First-principles data

- monoclinic ZnCd<sub>5</sub>S<sub>5</sub>Se (#8): Stillinger-Weber (force field) unit cell volume 586.2 Å³, number of atoms in the cell 24
- Al2Se3 (I41md): HSE06 unit cell volume 558.3 Å³, number of formula units Z 4
- MgCoAs2O7 (P21/c): r2SCAN+U unit cell volume (Z = 4) 534.6 Å³, volume per atom 12.15 Å³
- rhombohedral Au<sub>2</sub>LaRbBr<sub>6</sub> (#146): MACE-MPA-0 (machine-learned potential) unit cell volume (hexagonal axes, 30 atoms) 1026 Å³, volume per atom 34.21 Å³
- fluorite-type CoSi2 (Fm-3m): SevenNet-0 (machine-learned potential) unit cell volume 154.2 Å³, number of formula units Z 4, volume per atom 12.85 Å³
- orthorhombic RhV (#65): PET-OMAD-S (machine-learned potential) unit cell volume 105.0 Å³, number of atoms in the cell 8
- KNa2Cl3 (Immm): PET-OMat-S (machine-learned potential) unit cell volume (12 atoms) 316.5 Å³
- cubic SnAgNi<sub>2</sub> (#225): PET-OMat-S (machine-learned potential) unit cell volume (16 atoms) 235.3 Å³
- Gd2S3-type yttrium(III) oxide (#62): r2SCAN unit cell volume 256.0 Å³, number of formula units Z 4
- tetragonal SnCdPb<sub>2</sub>Te<sub>4</sub> (#99): PBEsol unit cell volume 250.3 Å³, number of atoms in the cell 8, volume per atom 31.29 Å³
- hexagonal OsFr<sub>2</sub>O<sub>3</sub> (#194): r2SCAN+rVV10 unit cell volume (12 atoms) 342.5 Å³
- trigonal SnBH<sub>3</sub>S (#156): r2SCAN+rVV10 unit cell volume 84.48 Å³, number of atoms in the cell 6, volume per atom 14.08 Å³
- orthorhombic CaBaGeO<sub>4</sub> (#62): r2SCAN+rVV10 unit cell volume (Z = 4) 474.6 Å³, volume per atom 16.95 Å³
- monoclinic HgZnCd<sub>4</sub>Te<sub>6</sub> (#6): r2SCAN unit cell volume 409.3 Å³, number of atoms in the cell 12
- tetragonal NiRh<sub>2</sub>Ti (#123): PBEsol unit cell volume 51.71 Å³, number of atoms in the cell 4
- AgNbO3 (R3c): PBEsol unit cell volume (hexagonal axes) 360.0 Å³, number of atoms in the cell 30